We ran LDA+SOC on PdAg7 [Fm-3m] and found that its N(E) within ~0.2 eV of E<sub>F</sub> is 0.249 states/eV per atom. When SrRuO<sub>3</sub> [P6<sub>3</sub>mc, #186] (at 5 GPa) is calculated with r2SCAN, the N(E) within ~0.2 eV of E<sub>F</sub> is 0.662 states/eV per atom.